r2SCAN+U predicts that CuFeTeO6 in No. 102 has a compression modulus of 196 GPa.
r²SCAN gives La5Cu5O13 in No. 83 a compression modulus of 161 GPa.
r²SCAN gives TaGaAs in P4/nmm a compression modulus of 154 GPa.
Experiment gives Ba (Im-3m) a bulk modulus of 10.3 GPa (300 K). SCAN predicts that body-centered cubic barium has a compression modulus of 8 GPa.
r2SCAN+rVV10 predicts that Mg4Nb2O9 in No. 165 has a compression modulus of 164 GPa.
r²SCAN gives MgCu6Zn5 in No. 156 a compression modulus of 109 GPa.
r²SCAN gives Mg2Co3P in No. 166 a compression modulus of 146 GPa.
r²SCAN predicts that Sr5Rh14B10 in No. 69 has a compression modulus of 183 GPa.
MACE-MPA-0 (machine-learned potential) predicts that CrNb4 in C2/m has a compression modulus of 187 GPa.
r2SCAN+rVV10 gives CrPS4 (chromium thiophosphate) in No. 2 a compression modulus of 20 GPa.
r²SCAN predicts that TiPdPt4 in No. 65 has a compression modulus of 244 GPa.
r²SCAN gives MnNi9Cu2 in No. 123 a compression modulus of 199 GPa.
r²SCAN gives ScFe6Al6 in No. 71 a compression modulus of 128 GPa.
r²SCAN predicts that Pd3PtB in No. 71 has a compression modulus of 190 GPa.
vdW-DF3-opt2, Reuss's bound, as under hydrostatic pressure predicts that YAB (YAB) in No. 155 has a compression modulus of 186 GPa.
r²SCAN gives Sc2TeS in No. 160 a compression modulus of 86 GPa.
r²SCAN gives ScMgPdAg in F-43m a compression modulus of 96 GPa.
r²SCAN gives MgInAlO4 in No. 91 a compression modulus of 182 GPa.
r2SCAN+U gives MgGaVO4 in Imma a compression modulus of 179 GPa.
r2SCAN+rVV10 gives Cs2BeCl4 in No. 62 a compression modulus of 18 GPa.
r²SCAN gives CePtGa4 in No. 63 a compression modulus of 90 GPa.
r2SCAN+rVV10 gives Sr4SeS3 in Pm-3m a compression modulus of 52 GPa.
r2SCAN+rVV10 gives C28H16Cu2F8N2O10 in No. 2 a compression modulus of 24 GPa.
GGA-PBEsol gives CrRh2 in Cmcm a compression modulus of 296 GPa.
r²SCAN gives Sc3ZnGa3Ge2 in P-62m a compression modulus of 92 GPa.
GGA-PBEsol gives ZrSnO4 in No. 65 a compression modulus of 199 GPa.
r²SCAN gives Fe7Pd3 in No. 12 a compression modulus of 175 GPa.
r2SCAN+U predicts that Fe4OF7 in Cmc21 has a compression modulus of 113 GPa.
As measured, TaSe2 (phase not stated) has a bulk modulus of 44 GPa. rev-vdW-DF2 predicts that 1T-tantalum diselenide in No. 164 has a compression modulus of 43 GPa.
r2SCAN+U gives BaNiF5 in No. 19 a compression modulus of 55 GPa.
GGA-PBEsol gives HfZrN in No. 156 a compression modulus of 169 GPa.
r2SCAN+rVV10 gives BiGaS3 in No. 11 a compression modulus of 28 GPa.